{"formula": "Tl6AtBr5", "sg": "C2/m", "xc": "r2SCAN+rVV10", "electron effective mass along an axis tilted 3 degrees from [10−1] [m_e]": 0.34, "conduction-band effective mass normal to that direction [m_e]": 0.31}